[r2SCAN linear response] D03 Fe₃Ni, transition: Curie: mean-field Curie temperature by linear response = 2301 K, Curie-Weiss temperature by linear response = 1981 K, magnon bandwidth by linear response = 792 meV